## Rb2Ge2Si2O7 in P-3m1
r2SCAN+rVV10 results
E$_f$: -2.40 eV atom⁻¹